{"formula": "monoclinic HfO2", "sg": "P2_1/c", "case": "Cu_i–N_O pair", "xc": "PBE0", "remark": "the host may rearrange around N_O–Cu_i(-2)", "pairing energy ((N_O-Cu_i) (q = -2) from N_O (q = -1) + Cu_i (q = -1), positive = bound) [eV]": 0.11}